Simulation summary

* thulium bismuthide (No. 225): r2SCAN superconducting Tc at mu* = 0.10 in the absence of 4f moments 0.00 K, superconducting Tc at mu* = 0.16 in the absence of 4f moments 0.00 K